Crystal & Space group & Functional & Result \\
\hline
Rh3ZnGa2 & P-3m1 & r²SCAN & E_above_hull 0.0 meV per atom; E_coh 4.63 eV per atom; N(EF) 0.22 per eV per atom; γ_band 3.06 mJ/(mol K²); density 10.62 g/cm³ \\
titanium silicide Ti5Si4 & P41212 & r²SCAN & Cv (T = 50 K) 17.1 J/(mol K); Cv (T = 100 K) 78.3 J/(mol K); Cv (T = 200 K) 160.2 J/(mol K); Cv (T = 298 K) 190.8 J/(mol K); Cv (T = 600 K) 215.1 J/(mol K); Cv (T = 1000 K) 221.4 J/(mol K) \\
silver mercury gallium telluride AgHg2GaTe4 & I-42m & r²SCAN+rVV10, harmonic & ω_upper/ω_lower of the lowest phonon gap (r2SCAN, 1 if none) 1.15; zero-point energy EZP from r2SCAN phonons 18.6 meV per atom; r2SCAN vibrational entropy at 298 K 395.2 J/(mol K) \\
manganese scandium nitride MnSc3N4 & Cmmm & r²SCAN & E_above_hull 70 meV per atom; E_coh 6.02 eV per atom; N(EF) 0.08 per eV per atom; γ_band 1.52 mJ/(mol K²); density 4.68 g/cm³ \\